At the MPB, on r2SCAN with the gap of HSE06 level, Ag1 Ba1 F1 Se1 (space group P4/nmm, No. 129) shows a smallest distance between the centers of two waveguides for 633 nm light of 761 nm.